Zr6C2NS3 (space group C2/m, #12) by r²SCAN -> formation energy relative to the convex hull 86 meV/atom, cohesive energy 6.84 eV atom⁻¹, D(E_F) 0.50 per eV per atom, unrenormalised electronic heat capacity coefficient 14.2 mJ/(mol K²), theoretical density 6.10 g/cm³
In2ZnNi2 (space group Immm, #71) by r²SCAN -> formation energy relative to the convex hull 65 meV/atom, cohesive energy 3.28 eV atom⁻¹, D(E_F) 0.45 per eV per atom, unrenormalised electronic heat capacity coefficient 5.30 mJ/(mol K²), theoretical density 8.75 g/cm³
VPoS2 (space group C2/m, #12) by r²SCAN+rVV10 -> formation energy relative to the convex hull 51 meV/atom, cohesive energy 4.14 eV atom⁻¹, D(E_F) 0.38 per eV per atom, unrenormalised electronic heat capacity coefficient 3.60 mJ/(mol K²), theoretical density 5.74 g/cm³, DFT+SOC formation energy -0.765 eV atom⁻¹
Mn2Nd5O12 (space group C2/m, #12) by r²SCAN+U -> formation energy relative to the convex hull 0.0 meV/atom, D(E_F) 0.37 per eV per atom, unrenormalised electronic heat capacity coefficient 16.7 mJ/(mol K²), theoretical density 6.34 g/cm³, total magnetic moment μ_tot excluding 4f electrons 5 μB per formula unit
CdZr2 (space group I4/mmm, #139) by r²SCAN -> formation energy relative to the convex hull 0.0 meV/atom, cohesive energy 4.28 eV atom⁻¹, D(E_F) 0.87 per eV per atom, unrenormalised electronic heat capacity coefficient 6.15 mJ/(mol K²), theoretical density 7.34 g/cm³
AuPd2Mg3Y3 (space group P-62m, #189) by r²SCAN -> formation energy relative to the convex hull 8 meV/atom, cohesive energy 3.93 eV atom⁻¹, D(E_F) 0.81 per eV per atom, unrenormalised electronic heat capacity coefficient 17.19 mJ/(mol K²), theoretical density 6.30 g/cm³, DFT+SOC formation energy -0.704 eV atom⁻¹
Y6MgSe8 (space group Fm-3m) by r²SCAN+rVV10 -> formation energy relative to the convex hull 15 meV/atom, cohesive energy 5.34 eV atom⁻¹, D(E_F) 0.23 per eV per atom, unrenormalised electronic heat capacity coefficient 8.2 mJ/(mol K²), theoretical density 5.32 g/cm³
Pt3Sc4Ge (space group R-3m, #166) by r²SCAN -> formation energy relative to the convex hull 83 meV/atom, cohesive energy 5.78 eV atom⁻¹, D(E_F) 0.59 per eV per atom, unrenormalised electronic heat capacity coefficient 11.04 mJ/(mol K²), theoretical density 9.66 g/cm³, DFT+SOC formation energy -1.126 eV atom⁻¹
MoTi3C4 (space group I4/mmm, #139) by r²SCAN -> formation energy relative to the convex hull 42 meV/atom, cohesive energy 7.04 eV atom⁻¹, D(E_F) 0.28 per eV per atom, unrenormalised electronic heat capacity coefficient 5.28 mJ/(mol K²), theoretical density 5.91 g/cm³
V5Mo4Zn (space group P4/mmm) by r²SCAN -> formation energy relative to the convex hull 34 meV/atom, cohesive energy 4.83 eV atom⁻¹, D(E_F) 0.68 per eV per atom, unrenormalised electronic heat capacity coefficient 15.9 mJ/(mol K²), theoretical density 8.22 g/cm³
FePd5Au6 (space group Immm) by r²SCAN -> formation energy relative to the convex hull 36 meV/atom, cohesive energy 3.90 eV atom⁻¹, D(E_F) 0.50 per eV per atom, unrenormalised electronic heat capacity coefficient 14.2 mJ/(mol K²), theoretical density 15.29 g/cm³, DFT+SOC formation energy -0.102 eV atom⁻¹
TaTi4C5 (space group I4/m, #87) by r²SCAN -> formation energy relative to the convex hull 0.0 meV/atom, cohesive energy 7.45 eV atom⁻¹, D(E_F) 0.20 per eV per atom, unrenormalised electronic heat capacity coefficient 4.7 mJ/(mol K²), theoretical density 6.94 g/cm³, DFT+SOC formation energy -0.973 eV atom⁻¹